First-principles data

Nb3Cr8Zn in #156 was studied in PET-OMat-S (machine-learned potential), where its unit cell volume equals 163.9 Å³ and its number of atoms in the cell equals 12.